a fit to the RPA's screening (on r2SCAN's bands) gives Ca3SiO4Cl2 (space group P21/c, #14) an inverse screening length μ of 1.35 Å⁻¹.

a fit to the RPA's screening (on r2SCAN's bands) gives RbAsCl6 (space group F-43m, #216) an inverse screening length μ of 1.24 Å⁻¹.

a fit to the RPA's screening (on r2SCAN's bands) predicts that Sn4O7 (space group P42/m) has an inverse screening length μ of 1.33 Å⁻¹.

a fit to the RPA's screening (on r2SCAN's bands) predicts that tetraarsenic tetrasulfide (space group C2/c, #15) has an inverse screening length μ of 1.22 Å⁻¹.

a fit to the RPA's screening (on r2SCAN's bands) gives SrZnTaN3 (space group Cc, #9) an inverse screening length μ of 1.34 Å⁻¹.

a fit to the RPA's screening (on r2SCAN's bands) gives MgSiO3 (space group C2/m) an inverse screening length μ of 1.48 Å⁻¹.

a fit to the RPA's screening (on r2SCAN's bands) predicts that BiAsO3 (space group Pc) has an inverse screening length μ of 1.31 Å⁻¹.